DFT results

| Crystal | Symmetry | System | expt. | Theory | Remark | Result |
|---|---|---|---|---|---|---|
| CaTb2Zn3 | P4/mmm, tetragonal | - | - | r2SCAN+rVV10 | - | density 6.73 g/cm³; energy above competing phases 12 meV/atom; states at Fermi level 0.82 per eV per atom |
| Ba2GaSe3 | Pma2, orthorhombic | - | - | DFT-r2SCAN | - | density 4.48 g/cm³; energy above competing phases 17 meV/atom; cohesive energy 4.23 eV/atom |
| Cu3Sn | P63/mmc, hexagonal | - | Cu3Sn (phase not stated): density = 8.9 g/cm³ (298 K) | DFT-PBEsol | - | density 9.271 g/cm³; mean distance to the nearest neighbour 2.601 Å; lattice constant a 5.508 Å; lattice constant c 4.218 Å; mean distance from the Cu site to its 12 nearest neighbours 2.688 Å |
| amorphous As44Sb17Si9Se30 | - | - | - | r2SCAN+rVV10 | a learned potential made the glass | density 4.74 g/cm³ |
| non-crystalline Ta-Ba-Zr-O (cation ratio Ta:Ba:Zr = 54:31:15) | - | - | - | r2SCAN+rVV10 | a learned potential made the glass | density 6.743 g/cm³; Young's modulus 72.065 GPa; mean coordination of the cations 6.470; mean bond length 2.309 Å; formation energy -3.270 eV/atom |
| perovskite samarium scandate | - | - | - | PBE0 | - | density 6.39 g/cm³; energy above competing phases -10 meV/atom |
| vacancy-ordered double perovskite rubidium hexabromostannate | - | - | - | DFT-r2SCAN | - | density 4.10 g/cm³; energy above competing phases -82 meV/atom; cohesive energy 2.81 eV/atom |
| CaIr | Pm-3m | - | - | DFT-r2SCAN | - | density 9.95 g/cm³; energy above competing phases 387 meV/atom; cohesive energy 4.67 eV/atom; states at Fermi level 0.47 per eV per atom |
| Y2Co14Ga3 | R3m, rhombohedral | - | - | DFT-r2SCAN | - | density 8.07 g/cm³ |
| ordered K0.5Na0.5S2 | I-42d, tetragonal | - | - | r2SCAN+rVV10 | - | density 2.14 g/cm³; energy above competing phases 7 meV/atom; cohesive energy 3.16 eV/atom |
| BaSrPt2Ga2Sn4 | Amm2, orthorhombic | - | - | DFT-r2SCAN | - | density 8.261 g/cm³; mean distance to the nearest neighbour 2.754 Å; lattice constant a 6.732 Å; lattice constant b 6.704 Å; lattice constant c 10.95 Å; mean distance from Ba to its 17 nearest neighbours 3.630 Å |
| non-crystalline Hf-W-La-Ta-O (cation ratio Hf:W:La:Ta = 57:30:8:5) | - | - | - | r2SCAN+rVV10 | a learned potential made the glass | density 7.600 g/cm³; Young's modulus 87.913 GPa; mean coordination of the cations 5.994; mean bond length 2.072 Å; formation energy -3.155 eV/atom |
| BaNdCo2O5 | P4/mmm, tetragonal | - | - | r2SCAN+U | - | density 6.74 g/cm³ |
| non-crystalline germanium-tellurium-selenium (6 at.% Ge, 20 at.% Te and 74 at.% Se) | - | - | - | r2SCAN+rVV10 | a learned potential made the glass | density 4.63 g/cm³ |
| amorphous Zr56B25Ir14Si5 | - | - | - | DFT-r2SCAN | a learned potential made the glass | density 7.92 g/cm³ |
| WSnS4 | Cm | - | - | r2SCAN+rVV10 | - | density 5.699 g/cm³; mean distance to the nearest neighbour 2.444 Å; lattice constant a 12.16 Å; lattice constant b 3.361 Å; lattice constant c 6.240 Å; β of the conventional cell 100.1 ° |
| Th3P4-type La3Te4 | - | - | - | DFT-r2SCAN | - | density 6.72 g/cm³; energy above competing phases 16 meV/atom; cohesive energy 4.84 eV/atom; states at Fermi level 0.93 per eV per atom |
| SnWSe5 | P1, triclinic | - | - | r2SCAN+rVV10 | - | density 6.21 g/cm³; energy above competing phases 62 meV/atom; cohesive energy 4.02 eV/atom |
| Y4SnPTe2 | Imma, orthorhombic | C2/m-type order, 62% pairs of dissimilar atoms | - | DFT-r2SCAN | - | density 5.607 g/cm³; mean distance to the nearest neighbour 3.009 Å; lattice constant a 8.600 Å; lattice constant b 12.18 Å; lattice constant c 8.603 Å |
| SnOF2 | Cmcm | - | SnOF2 (cubic): density = 4.77 g/cm³ | r2SCAN+rVV10 | - | density 5.71 g/cm³; cohesive energy 4.41 eV/atom |
| LuMnOTe2 | C2/m | - | - | DFT-PBEsol | - | density 8.171 g/cm³; mean distance to the nearest neighbour 2.406 Å; lattice constant a 11.62 Å; lattice constant b 3.788 Å; β of the conventional cell 95.06 °; mean distance from the Lu site to its 3 nearest neighbours 2.196 Å |
| CuAl3P2Se2 | P-4m2, tetragonal | - | - | DFT-r2SCAN | - | density 3.60 g/cm³; energy above competing phases 6 meV/atom; cohesive energy 4.06 eV/atom |
| Zn2Ni2O5 | P-1, triclinic | - | - | r2SCAN+U | - | density 6.06 g/cm³; states at Fermi level 0.10 per eV per atom |
| Ga2Sn2O6(N2O2) | Pnnm, orthorhombic | - | - | r2SCAN+rVV10 | - | density 4.81 g/cm³; energy above competing phases 257 meV/atom; cohesive energy 4.62 eV/atom |
| Ga7Te10 | R32 | - | - | r2SCAN+rVV10 | - | density 5.48 g/cm³; energy above competing phases -2 meV/atom; cohesive energy 3.11 eV/atom |
| amorphous iron-cobalt-boron (75 at.% Fe, 7 at.% Co and 18 at.% B) | - | - | - | DFT-r2SCAN | a learned potential made the glass | density 7.452 g/cm³; mean coordination 12.31; mean bond length 2.482 Å; formation energy 0.029 eV/atom |
| AlTi3N5 | P3m1, trigonal | - | - | DFT-r2SCAN | - | density 4.13 g/cm³; energy above competing phases 73 meV/atom |
| KBaSrLa3Ca6 | I4mm | - | - | DFT-r2SCAN | - | density 2.740 g/cm³; mean distance to the nearest neighbour 3.844 Å; lattice constant a 6.114 Å; lattice constant c 29.87 Å; mean distance from Ba to its 14 nearest neighbours 4.430 Å; mean distance from K to its 14 nearest neighbours 4.424 Å |
| CuGaTeSe | I212121, orthorhombic | - | - | r2SCAN+rVV10 | - | density 5.84 g/cm³; energy above competing phases 24 meV/atom; cohesive energy 3.51 eV/atom |
| Zr3SnO8 | P2, monoclinic | - | - | DFT-PBEsol | - | density 5.93 g/cm³; energy above competing phases 54 meV/atom |
| RhPtSi | P4/nmm, tetragonal | - | - | DFT-r2SCAN | - | density 12.17 g/cm³; cohesive energy 6.08 eV/atom; states at Fermi level 0.32 per eV per atom |
| ordered Mg0.25Hg0.75Te | P-43m, cubic | - | - | r2SCAN+rVV10 | - | density 6.86 g/cm³; energy above competing phases 13 meV/atom; cohesive energy 2.12 eV/atom |